Computed values

crystal, space group, method, remark, result
monoclinic Fe3Co2Ni7, #10, DFT-PBEsol, another spin order may be lower, magnetic moment 15.60 μB per formula unit
VNi12Al3, P4/mmm, DFT (r2SCAN), -, total magnetic moment 1.80 μB per formula unit
rhombohedral YFe2Zn, #160, PBEsol+SOC, another spin order may be lower, net magnetic moment per f.u. 2.52 μ_B
M-fergusonite samarium tantalate, -, DFT (r2SCAN), 4f moments left out, net moment 0.00 μB/formula unit
cubic LaNb7Cr16, #215, DFT (r2SCAN), -, net magnetic moment per f.u. 0.00 μ_B
rhombohedral NbMo2CrO6, #146, DFT-PBEsol, doubtful; another spin order may be lower, total magnetic moment 0.57 μB/formula unit
RbBeBO3, P-6, DFT (r2SCAN), -, net magnetic moment per f.u. 0.00 μ_B
cubic Sn2RuTaO6, #225, WC, -, magnetic moment 0.48 μB/formula unit
Ti3Sn2O8, R-3m, r2SCAN+rVV10, -, net magnetic moment 0.00 μB/formula unit
tetragonal U2Co2Al, #127, DFT (r2SCAN), -, net moment 3.08 μB/formula unit
tetragonal Sc2HfTaN4, #123, DFT (r2SCAN), -, net magnetic moment 0.00 μB/formula unit
tetragonal zinc fluoride, #122, DFT (r2SCAN), -, net moment per formula unit 0.00 μB